With HSE06, we obtain for Rb2H4TeO6 in C2/c a calculated smallest direct gap of 4.78 eV, a calculated band gap including spin-orbit coupling of 4.78 eV and a calculated direct band gap with SOC of 4.78 eV.
Calculations on C30H46 in P-1 with HSE06 yield a calculated smallest direct gap of 5.36 eV and a calculated band gap including spin-orbit coupling of 5.27 eV.